DFT results

crystal; space group; case; method; remark; surface energy [J/m^2]
CdI2-type GeTe2; -; (11-20) slab; r2SCAN+D4; -; 0.07
Mg6PdTi5Br36; P321; (01-12) surface; r²SCAN; -; 0.13
Cu2O; Pn-3m; (311) surface, 7.6 Å film; vdW-DF; doubtful: it includes the strain energy of another functional's geometry; 1.31
TaNiCu; P-6m2; (11-20) surface, 6.2 Å film; PET-OMat-S (machine-learned potential); -; 2.28
Pb2Ti4O9F2; C2/m, #12; (110) slab, outermost layer Pb, subsurface O; r²SCAN; -; 0.68
NiCu2Sn4; C2/m, #12; (001) slab, 10.3 Å thick film; r2SCAN+rVV10; -; 0.91
Sr3CaB8O16; P-1, #2; (1-10) slab; r²SCAN; -; 0.68
olivine-type Ca2SiSe4; -; (100) slab, outermost layer Ca, subsurface 2 Se; r2SCAN+rVV10; -; 0.71
FeCoB; Fmmm, #69; (210) slab; r²SCAN; -; 2.83
CdPdAs4O12; P-31m; (10-12) surface; r²SCAN; -; 0.95
CuIn2PS2; I-4m2; (116) surface, ending in InS over CuP; r²SCAN; -; 0.57
Y2Pt6P; R-3m, #166; (0001) slab, 17.0 Å thick film; HSE; doubtful: it includes the strain energy of another functional's geometry; 0.99